First-principles data

r2SCAN+rVV10 run on Ba3Si2As4(11-1) surface (space group C2/c, monoclinic), outermost layer Ba, subsurface As finished: surface relaxation Δz of the outer Ba atoms (relative to the slab center, outward positive) = 0.25 angstrom
DFT-r2SCAN run on Ca3Co4P4 (space group I-43m) finished: interband ε_2 at 3 eV = 9.0, interband ε_2 at 5 eV = 7.2
DFT-r2SCAN run on TaNi2Ga deposited on AlGaN2(000-1) finished: interface energy per unit area = 1.20 J m⁻²
DFT-r2SCAN run on Cs2U2O7 (cesium diuranate) (space group C2/m, monoclinic) finished: first-neighbor distance r(U–O) = 1.85 angstrom, first-neighbor distance r(Cs–O) = 2.95 angstrom